Crystal, Symmetry, Functional, Total spin moment (SOC included) [μB per formula unit]
Hf2NiSb, P21/m, r²SCAN, 0.25